## monoclinic NaTlMgI4 (sodium thallium magnesium iodide) in P2_1/m
r2SCAN+rVV10 results
number of electrons in occupied 6s states per Tl atom: 2.0
mean energy of the filled thallium 6s states measured from the valence band edge: -3.91 eV
number of electrons in occupied 6p states per Tl atom: 0.9
number of electrons in occupied 5p states per I atom: 5.6
mean energy of the filled iodine 5p states measured from the valence band edge: -1.28 eV

## trigonal CsLaGeI6 in P312
r2SCAN+rVV10 results
number of electrons in occupied 5p states per Cs atom: 6.0
mean energy of the filled cesium 5p states measured from the valence band edge: -7.45 eV
number of electrons in occupied 5d states per La atom: 1.7
number of electrons in occupied 4f states per La atom: 0.2
mean energy of the filled lanthanum 4f states measured from the valence band edge: -0.92 eV
number of electrons in occupied 4s states per Ge atom: 2.0

## monoclinic SrAg2FeF8 (strontium silver iron fluoride) in P2/m
r2SCAN+U results
number of electrons in occupied 4d states per Ag atom: 9.6
mean energy of the filled silver 4d states measured from the valence band edge: -1.59 eV
number of electrons in occupied 3d states per Fe atom: 5.5
mean energy of the filled iron 3d states measured from the valence band edge: -6.26 eV
number of electrons in occupied 2p states per F atom: 5.7
mean energy of the filled fluorine 2p states measured from the valence band edge: -3.45 eV

## rhombohedral LaAg3S3 (lanthanum silver sulfide) in R-3
r2SCAN results
number of electrons in occupied 4d states per Ag atom: 9.8
mean energy of the filled silver 4d states measured from the valence band edge: -3.26 eV
number of electrons in occupied 5d states per La atom: 1.9
number of electrons in occupied 4f states per La atom: 0.2
mean energy of the filled lanthanum 4f states measured from the valence band edge: -1.21 eV
number of electrons in occupied 3p states per S atom: 4.9

## tetragonal Sr-In-Ga compound Sr5InGa4 in P4/mmm
r2SCAN results
number of electrons in occupied 4p states per Ga atom: 2.6
normalized first moment of the occupied Ga 4p projected density of states about EF: -1.27 eV

## orthorhombic Sc5Ga2As2 (scandium gallium arsenide) in Cmce
r2SCAN results
number of electrons in occupied 3d states per Sc atom: 1.8
normalized first moment of the occupied Sc 3d projected density of states about EF: -2.09 eV
number of electrons in occupied 4s states per Ga atom: 1.2
normalized first moment of the occupied Ga 4s projected density of states about EF: -6.66 eV
number of electrons in occupied 4p states per Ga atom: 2.7
normalized first moment of the occupied Ga 4p projected density of states about EF: -2.10 eV

## Cs3TlTh2Te6 in C2/m
r2SCAN+rVV10 results
number of electrons in occupied 5p states per Cs atom: 6.0
mean energy of the filled cesium 5p states measured from the valence band edge: -8.87 eV
number of electrons in occupied 6s states per Tl atom: 1.9
mean energy of the filled thallium 6s states measured from the valence band edge: -4.32 eV
number of electrons in occupied 6p states per Tl atom: 1.1
number of electrons in occupied 6d states per Th atom: 2.4

## Ag2In2SiS6 in Cc
r2SCAN results
number of electrons in occupied 3p states per S atom: 4.7
mean energy of the filled sulfur 3p states measured from the valence band edge: -2.75 eV